Computed values

Calculations on gallium arsenide (110) covered by indium phosphide (110) with HSE06 yield a ΔE_v (film relative to the substrate) of -0.32 eV. Calculations on the (130) surface of BaYCuS3 (space group Cmcm) (ending in Cu over Ba, from the bulk band edges) with HSE06 yield a surface EA of 2.5 eV. Calculations on MgZn₇O₈ (space group P3m1, no. 156) with r2SCAN yield a mean Bader atomic volume of magnesium of 5.0 Å^3, a mean Bader atomic volume of zinc of 10.6 Å^3 and a mean Bader atomic volume of oxygen of 13.7 Å^3. With HSE06, we obtain for SrCaFe₂As₂F₂ (space group P4mm, no. 99) a computed minimum direct band gap of 1.18 eV. Calculations on Ba(BF4)F (space group Pmn21) with r2SCAN (remark: signs depend on the cell's orientation) yield an electro-optic coefficient r33 of -0.47 pm/V, an electro-optic coefficient r51 of 0.41 pm/V, an electro-optic coefficient r13 of 0.24 pm/V, an electro-optic coefficient r23 of -0.15 pm/V and an electro-optic coefficient r42 of 0.11 pm/V. Calculations on a silver vacancy in CaAg₂O₄ (space group I4₁/a, no. 88) with HSE06 yield a (0/-) defect level above the top of the valence band of 2.02 eV and a (0/-) defect level below the bottom of the conduction band of 0.46 eV. With r2SCAN+rVV10 with HSE06 band edges, we obtain for a hydrogen vacancy in C₁₄H₁₀N₆S₄Zn (space group P2₁2₁2, no. 18) (site 4c at 0.22 0.22 0.93, in equilibrium with the phases into which the crystal would decompose) a defect formation energy with E_F halfway between the VBM and CBM of 1.47 eV. With r2SCAN+rVV10, we obtain for Mg2Ga2Te5 (space group P-3m1) a layer exfoliation energy of 15.3 meV/Å^2, an E_exfoliation of 26 meV atom⁻¹ and a monolayer IP of 4.73 eV.